First-principles data

With DFT-r2SCAN, we obtain for tetragonal SnIn3Pt4Ba2 (space group P-4m2, tetragonal) an ε″ (interband, 0.5 eV) of 73, an ε″ (interband, 0.75 eV) of 36, an ε″ (interband, 1 eV) of 39, an ε″ (interband, 1.25 eV) of 31, an ε″ (interband, 1.5 eV) of 23 and an ε″ (interband, 2 eV) of 14. Calculations on tetragonal Ga4Cu3ScY2 (space group P-4m2, tetragonal) with DFT-r2SCAN yield an ε″ (interband, 0.5 eV) of 67, an ε″ (interband, 0.75 eV) of 38, an ε″ (interband, 1 eV) of 32, an ε″ (interband, 1.25 eV) of 32, an ε″ (interband, 1.5 eV) of 27 and an ε″ (interband, 2 eV) of 19. With DFT-r2SCAN, we obtain for hexagonal Zn3AgLa (space group P63/mmc, hexagonal) an ε″ (interband, 3 eV) of 8.2 and an ε″ (interband, 5 eV) of 5.9. With DFT-r2SCAN, we obtain for hexagonal Al2AuPdTi2 (space group P-6m2, hexagonal) an ε″ (interband, 3 eV) of 9.8 and an ε″ (interband, 5 eV) of 12. Calculations on Mg3Cu2 (space group P4/mbm) with DFT-r2SCAN yield an ε″ (interband, 3 eV) of 4.0 and an ε″ (interband, 5 eV) of 2.3. With DFT-r2SCAN, we obtain for tetragonal IrNi3Ca2Ge4 (space group P-4m2, tetragonal) an ε″ (interband, 3 eV) of 8.0 and an ε″ (interband, 5 eV) of 7.3. Calculations on hexagonal SnFe3Ge2 (space group P6/mmm, hexagonal) with DFT-r2SCAN yield an ε″ (interband, 3 eV) of 14 and an ε″ (interband, 5 eV) of 12. Calculations on Pt2RhAl (space group Cmmm) with DFT-r2SCAN yield an ε″ (interband, 0.5 eV) of 73, an ε″ (interband, 0.75 eV) of 52, an ε″ (interband, 1 eV) of 37, an ε″ (interband, 1.25 eV) of 32, an ε″ (interband, 1.5 eV) of 26 and an ε″ (interband, 2 eV) of 21.